Simulation summary

We ran DFT (r2SCAN) on Rb2NbF6 (space group P-3m1) and found that its ratio of bulk to shear moduli (K/G) is 2.03, its P-wave velocity V_P is 3.48 km/s, its S-wave velocity V_S is 1.90 km/s, its mean sound velocity v_m is 2.12 km/s, its Debye temperature θ_D is 246 K and its κ_ph,min is 0.62 W/(m K).
We ran r2SCAN+U on RaLaCoIrO6 (space group P1) and found that its magnitude of the spin contribution to the cobalt magnetic moment in the presence of SOC is 2.59 μ_B and its magnitude of the spin contribution to the iridium magnetic moment in the presence of SOC is 0.69 μ_B.